Compound  Space group  Case  Functional  Result
Ni2SrP4  Fddd, no. 70  (111)-oriented surface, terminated by Sr over 2 P  r²SCAN  outer atoms move out from slab middle (Sr) -0.19 Å
Co4Pt  I4/m  (110) surface, ending in Co over Co and Pt  r²SCAN  outer atoms move out from slab middle (Co) -0.20 Å
chalcopyrite CuBS2  -  (110)-oriented surface, terminated by S over CuB  r²SCAN  outer atoms move out from slab middle (S) 0.31 Å
CoCu2Sr2O2S2  I4/mmm, no. 139  (001)-oriented surface, terminated by half a plane of Cu over S  r²SCAN  outer atoms move out from slab middle (Cu) -0.57 Å
CuYSb2  P4/nmm, no. 129  (101)-oriented surface, terminated by Sb over CuSb  r²SCAN  outer atoms move out from slab middle (Sb) -0.03 Å
GaBiF6  R-3, no. 148  (11-20)-oriented surface, terminated by F over 2 F  r²SCAN  outer atoms move out from slab middle (F) -0.75 Å
RuNiLaSi2  I-4m2, no. 119  (001)-oriented surface, terminated by half a plane of La over Si  r²SCAN  outer atoms move out from slab middle (La) -0.33 Å
SrIn4  C2/m  (010) surface, ending in SrIn4 over SrIn4  r²SCAN  outer atoms move out from slab middle (Sr) -0.13 Å
fluorite-type Al2Cu  Fm-3m, no. 225  (111)-oriented surface, terminated by Al over Cu  r²SCAN  outer atoms move out from slab middle (Al) -0.12 Å
IrY3  Pnma, no. 62  (001)-oriented surface, terminated by Ir over Y  r²SCAN  outer atoms move out from slab middle (Ir) -0.69 Å
Mo2WO6  P42/mnm, no. 136  (100)-oriented surface, terminated by O over 2 O  r2SCAN+U  outer atoms move out from slab middle (O) 0.06 Å
Pb3Zr5O  P63/mcm, no. 193  (11-22)-oriented surface, terminated by Zr2Pb over 2 Pb  r²SCAN  outer atoms move out from slab middle (Zr) -0.49 Å; outer atoms move out from slab middle (Pb) 0.17 Å
CaV3O7  Pnma  (100) surface, ending in Ca over 2 O, O and 2 V  r2SCAN+U  outer atoms move out from slab middle (Ca) -0.61 Å
ZnB3O7H3  P21/c, no. 14  (011)-oriented surface, terminated by H (out of ZnH) over half a plane of H, O, Zn (out of ZnH) and BO2H  r²SCAN  outer atoms move out from slab middle (H) -0.08 Å
Mg3Hg2Se5  I-4m2  (1110) surface, ending in Mg3Hg2Se5 over Mg3Hg2Se5  r2SCAN+rVV10  outer atoms move out from slab middle (Mg) -0.47 Å; outer atoms move out from slab middle (Hg) -0.52 Å
B2 AuMg  Pm-3m, no. 221  (100)-oriented surface, terminated by half a plane of Au over Mg  r²SCAN  outer atoms move out from slab middle (Au) -0.12 Å